{"formula": "MgZn3F8", "sg": "Cm", "xc": "r2SCAN", "electron DOS effective mass [m0]": 0.53, "conduction-band effective DOS at room temperature [per cm³]": 9.6e+18, "spacing of the two lowest CBs [eV]": 3.04, "effective hole mass [m0]": 4.1, "mdh* [m0]": 7.5, "effective density of states at the valence band edge at room temperature [per cm³]": 5.1e+20}